With DFT (PBEsol), we obtain for RbKTe5 [Cm] a unit cell volume (14 atoms) of 516.3 Å³ and a volume per atom of 36.88 Å³.

With SCAN+rVV10, we obtain for NiAl2 [Fm-3m] a unit cell volume (12 atoms) of 175.4 Å³.

With HSE06 hybrid DFT, we obtain for ScInGaAlSe6 [#146] a cell volume (hexagonal axes, Z = 3) of 730.6 Å³.

Calculations on Pd2HfGa [Fm-3m] with r2SCANh yield a conventional cell volume (16 atoms) of 257.9 Å³.

With DFT (PBE), we obtain for Al4GaP4Sb [#8] a cell volume V of 449.4 Å³ and a number of formula units Z of 2.

With optB88-vdW, we obtain for ZrAuGa [P63/mmc] a cell volume (6 atoms) of 110.3 Å³.

With r2SCAN meta-GGA, we obtain for CaRh4Ge6 [I-42m] a cell volume V (22 atoms) of 385.0 Å³.

With r2SCAN meta-GGA, we obtain for Ca7Mg [#229] a cell volume V (16 atoms) of 639.4 Å³ and a volume per atom of 39.96 Å³.

With r2SCAN meta-GGA, we obtain for FeNbF6 [#2] a unit cell volume of 115.0 Å³, a number of atoms in the cell of 8 and a volume per atom of 14.38 Å³.

With DFT (PBE), we obtain for Sn2Si3C2Ge3 [#8] a conventional cell volume of 383.4 Å³, a number of formula units Z of 2 and a volume per atom of 19.17 Å³.

Calculations on Ir2GaSb [#187] with DFT (PBEsol) yield a unit cell volume (4 atoms) of 70.84 Å³.

Calculations on LaYIrPd [#216] with SCAN yield a unit cell volume of 348.7 Å³, a number of atoms in the cell of 16 and a volume per atom of 21.79 Å³.

With PET-OMat-S (machine-learned potential), we obtain for BaPt2In [#166] a cell volume (hexagonal axes) of 317.2 Å³ and a number of formula units Z of 3.

With DFT (PBE), we obtain for Rb2RuF6 [P-3m1] a unit cell volume (9 atoms) of 158.7 Å³ and a volume per atom of 17.64 Å³.

Calculations on Y3Pd2Mg [#123] with r2SCAN meta-GGA yield a unit cell volume (Z = 1) of 141.6 Å³.

Calculations on Mg2AlTi3S8 [#166] with r2SCAN meta-GGA yield a unit cell volume (hexagonal axes) of 827.8 Å³ and a number of atoms in the cell of 42.